HgMg2S4Zn (space group No. 160), R3m order with 40% unlike pairs; GGA-PBEsol; energy relative to the R3m order with 20% unlike pairs 1.858 meV/atom